[r²SCAN+U+rVV10] MoF4 [Fdd2, no. 43]: ΔE_f = -2.66 eV atom⁻¹